First-principles data

r2SCAN+D4 gives HgAs2O6 (space group P-31m) a net magnetic moment per formula unit of 0.00 μB. r2SCAN+rVV10 gives InSiI5 (space group C2/c) a magnetic moment per formula unit of 0.00 μB. r2SCAN gives Li₃Pd (space group #225) a magnetic moment per formula unit of 0.00 μB. r2SCAN predicts that Rb2MgZnBr6 (space group P4/m) has a net magnetic moment of 0.00 μB/formula unit. r2SCAN gives zinc gallium telluride (ZnGa₂Te₄) (space group #111) a net moment of 0.00 μB per formula unit. r2SCAN gives Nb₁₆InPbSi₆C₈ (space group #187) a magnetic moment per formula unit of 0.00 μB. r2SCAN predicts that Rb₂BaCeO₄ (space group #12) has a net magnetic moment per formula unit of 0.00 μB. r2SCAN gives KLa2CuSe6 (space group C2/c) a magnetic moment of 0.00 μB/formula unit. LDA gives Cs₄CrGeBr₁₂ (space group #166) (remark: another spin order may be lower) a magnetic moment of 2.15 μB/formula unit. r2SCAN predicts that Cr3Ir5 (space group Amm2) has a magnetic moment of 1.15 μB/formula unit. r2SCAN predicts that Ni₇Pb (space group #187) (remark: another spin order may be lower) has a magnetic moment of 3.73 μB/formula unit. PBEsol gives Sr₃Ni₂O₅ (space group #71) (remark: other calculations of this phase find no net moment) a net magnetic moment per formula unit of 0.78 μB. r2SCAN predicts that TlBa5I4 (space group I4/m) has a total magnetic moment per formula unit of 0.00 μB. r2SCAN gives Fe2Co3Ga (space group P-62m) a net magnetic moment per formula unit of 10.3 μB. HSE06 gives MnGe₃S₂Te₂ (space group #166) (remark: another spin order may be lower) a magnetic moment of 5.00 μB per formula unit. PBEsol predicts that Ti2TaMn3Ge3 (space group Amm2) (remark: the magnetic order is undecided) has a net moment per formula unit of 0.13 μB. r2SCAN+rVV10 gives Y₂Te (space group #12) a magnetic moment of 0.00 μB/formula unit. PBEsol predicts that IrZn₄ (space group #87) has a total spin moment of 0.00 μB/formula unit. r2SCAN gives Na₃MnZr₂Se₆ (space group #12) a net magnetic moment per formula unit of 0.00 μB. r2SCAN gives W₂NiRu (space group #59) a magnetic moment of 0.00 μB/formula unit. rev-vdW-DF2 predicts that Sn3Sb2 (space group R-3m) has a total spin moment per formula unit of 0.00 μB. r2SCAN+rVV10 gives La3Au3Sb4 (space group I-43d) a net magnetic moment of 0.00 μB/formula unit. r2SCAN predicts that CdTiN₂ (space group #33) has a net moment of 0.00 μB per formula unit. PBEsol gives Cr₄CN₃ (space group #65) (remark: another spin order may be lower) a magnetic moment per formula unit of 6.31 μB. r2SCAN+rVV10 predicts that La₆Au₂NS (space group #14) has a net moment of 0.84 μB per formula unit. r2SCANh gives AgFe(CO₃)₂ (space group #148) a total magnetic moment per formula unit of 0.00 μB. r2SCAN gives Cu₃BeS₄ (space group #121) a net moment per formula unit of 0.00 μB. r2SCAN gives Zn₂SiSe₄ (space group #82) a total spin moment of 0.00 μB/formula unit. HSE06 predicts that Cu₂Zn₅BeAl₂Se₄S₆ (space group #21) has a net magnetic moment of 0.00 μB/formula unit. r2SCAN gives La₈Ir₂₄ZnGa₁₅ (space group #35) a total magnetic moment per formula unit of 0.00 μB. r2SCAN predicts that TaPt₆Cu₂ (space group #162) has a magnetic moment of 0.00 μB per formula unit. r2SCAN gives IrRh₂Fe₃Cu₂ (space group #69) (remark: another spin order may be lower) a total spin moment of 11.70 μB per formula unit.